First-principles data

ordered GaP<sub>0.25</sub>As<sub>0.25</sub>Sb<sub>0.5</sub> [P-4m2, no. 115] / DFT (PBEsol) / softest optical mode frequency at q = 0 (negative if unstable): 49.97 cm⁻¹
lithium thallium titanium fluoride (LiTlTiF6) [P312, #149] / BLYP (remark: doubtful: it includes the strain energy of another functional's geometry) / ΔH<sub>f</sub>: -3.1 eV/atom